Simulation summary

- forsterite (magnesium orthosilicate) in Pnma, #62: LAK ΔEf -3.1 eV/atom [lab value: formation enthalpy = -2176.9 kJ/mol, or -3.2232 eV/atom (forsterite, 298 K)]
- lutetium niobate (LuNbO4) in P2/c, #13: DFT (r2SCAN) ΔEf -3.4 eV/atom
- ScTiAs in P4/nmm, #129: r2SCAN+rVV10 ΔEf -1.1 eV/atom
- Li3Pa3ZrSe8 in R-3m: DFT (r2SCAN) ΔEf -1.5 eV/atom